Simulation summary

Formula  Symmetry  Theory  Result
Y₂VAsO₈  #119  LDA+U  unit cell volume 305.0 Å³; number of atoms in the cell 24
Si₂Te  #63  r²SCAN+rVV10  unit-cell volume 310.8 Å³; number of formula units Z 4
Zr3ZnC  Pm-3m  PBEsol  cell volume V (Z = 1) 89.30 Å³
α-Ti  #194  PET-OMat-S (machine-learned potential)  unit cell volume (2 atoms) 34.66 Å³
LiAl2S3I  Cm  PBEsol  cell volume V (14 atoms) 325.4 Å³
ScTi₂N₂  #71  MACE-MPA-0 (machine-learned potential)  volume of the unit cell 124.3 Å³; number of atoms in the cell 10
BAlIn₂N₃P  #38  r2SCAN  volume of the unit cell 213.5 Å³; number of formula units Z 2
B2 BaTe  -  PBEsol  cell volume V (Z = 1) 72.10 Å³
α-N  Pa-3  HSE06+D3(BJ)  unit-cell volume (8 atoms) 183.4 Å³; volume per atom 22.93 Å³
ZnInGaSe₄  #82  PBEsol  unit cell volume (14 atoms) 348.3 Å³
AuCu₄Sb  #216  PET-OMat-S (machine-learned potential)  unit-cell volume (24 atoms) 355.5 Å³
La₂CuPd₅Ni₄  #65  MACE-MPA-0 (machine-learned potential)  cell volume (24 atoms) 406.8 Å³